Computed values

With r2SCAN with spin–orbit coupling, we obtain for CrHfSnO6 (chromium hafnium tin oxide) [No. 163] an orbital moment of Cr for c-axis magnetisation of -0.023 μ_B and an orbital moment μL of Cr with magnetisation parallel to [1 −1 0] of -0.037 μ_B.

Calculations on VCrB (vanadium chromium boride) [No. 63] with r2SCAN with spin–orbit coupling yield a m_orb(V) for M ∥ b of -0.006 μ_B and an orbital moment of V for c-axis magnetisation of -0.005 μ_B.

Calculations on Mg3VBr8 [R-3m] with r2SCAN with spin–orbit coupling yield an orbital contribution to the V magnetic moment with spins oriented along the a axis of -0.007 μ_B.

With r2SCAN with spin–orbit coupling, we obtain for Sr2AlRuO6 (strontium aluminum ruthenium oxide) [No. 225] an orbital moment of O for c-axis magnetisation of 0.003 μ_B and an orbital contribution to the O magnetic moment with spins oriented along the a axis of 0.003 μ_B.

With r2SCAN with spin–orbit coupling, we obtain for the Mn-Ru-Ir-Al compound MnRuIrAl [No. 216] an orbital moment μL of Ir with magnetisation parallel to [1 −1 1] of -0.021 μ_B, an orbital moment μL of Mn with magnetisation parallel to [110] of 0.054 μ_B and an orbital moment μL of Ru with magnetisation parallel to [110] of -0.023 μ_B.

Calculations on YMgCo2Ge2 (yttrium magnesium cobalt germanide) [No. 164] with r2SCAN with spin–orbit coupling yield an orbital contribution to the Co magnetic moment with spins oriented along the a axis of 0.058 μ_B.

Calculations on the Ti-Al compound TiAl [No. 51] with r2SCAN with spin–orbit coupling yield an orbital contribution to the Ti magnetic moment with spins oriented along the a axis of -0.007 μ_B.

With r2SCAN with spin–orbit coupling, we obtain for RbSr2Cr2F11 (rubidium strontium chromium fluoride) [No. 139] an orbital moment of Cr for c-axis magnetisation of -0.024 μ_B and an orbital contribution to the Cr magnetic moment with spins oriented along the a axis of -0.025 μ_B.

Calculations on the Y-Fe-Al-Sn compound Y3FeAl3Sn2 [No. 189] with r2SCAN with spin–orbit coupling yield an orbital moment of Fe for c-axis magnetisation of 0.069 μ_B and an orbital contribution to the Fe magnetic moment with spins oriented along the a axis of 0.041 μ_B.

With r2SCAN with spin–orbit coupling, we obtain for SrMnN2 (strontium manganese nitride) [No. 64] an orbital contribution to the Mn magnetic moment with spins oriented along the a axis of -0.015 μ_B and a m_orb(Mn) for M ∥ b of -0.016 μ_B.

With r2SCAN with spin–orbit coupling, we obtain for Sc12Fe6Bi [Im-3] an orbital contribution to the Fe magnetic moment with spins oriented along the a axis of 0.037 μ_B.

Calculations on Y6CoBi2 [P-62m] with r2SCAN with spin–orbit coupling yield an orbital moment of Co for c-axis magnetisation of 0.074 μ_B, an orbital moment of Bi for c-axis magnetisation of 0.002 μ_B, an orbital contribution to the Co magnetic moment with spins oriented along the a axis of 0.061 μ_B and an orbital contribution to the Bi magnetic moment with spins oriented along the a axis of 0.002 μ_B.

With r2SCAN with spin–orbit coupling, we obtain for the Ti-Cr-Rh-Ga compound TiCrRhGa [No. 216] an orbital contribution to the Ti magnetic moment with spins oriented along the a axis of -0.009 μ_B, an orbital contribution to the Cr magnetic moment with spins oriented along the a axis of -0.015 μ_B and an orbital contribution to the Rh magnetic moment with spins oriented along the a axis of 0.007 μ_B.

Calculations on the Zr-Fe-Rh compound ZrFe4Rh [No. 216] with r2SCAN with spin–orbit coupling yield an orbital contribution to the Zr magnetic moment with spins oriented along the a axis of -0.017 μ_B, an orbital contribution to the Fe magnetic moment with spins oriented along the a axis of 0.048 μ_B and an orbital contribution to the Rh magnetic moment with spins oriented along the a axis of 0.093 μ_B.

Calculations on RbSrCrO4 (rubidium strontium chromium oxide) [No. 11] with r2SCAN with spin–orbit coupling yield a m_orb(Cr) for M ∥ [0.14 0 1] of -0.009 μ_B and a m_orb(Cr) for M ∥ b of -0.007 μ_B.

Calculations on the Ti-V-Ir compound TiVIr2 [No. 38] with r2SCAN with spin–orbit coupling yield a m_orb(Ti) for M ∥ b of 0.007 μ_B, a m_orb(V) for M ∥ b of 0.024 μ_B, a m_orb(Ir) for M ∥ b of -0.004 μ_B, an orbital moment of Ti for c-axis magnetisation of 0.000 μ_B and an orbital moment of V for c-axis magnetisation of 0.009 μ_B.